First-principles data

Compound, Space group, Case, Method, Maximum power factor divided by relaxation time at 300 K [×10¹⁰ W/(m K² s)], Maximum power factor divided by relaxation time at 600 K [×10¹⁰ W/(m K² s)], Maximum power factor divided by relaxation time at 900 K [×10¹⁰ W/(m K² s)]
As1 Rh1 Sb1, P21/c, conduction electrons, HSE06 with spin–orbit coupling, 22, 61, 95
Cu2 Ge1 O3, Cc, conduction electrons, HSE06 with spin–orbit coupling, 3.2, 8.8, 16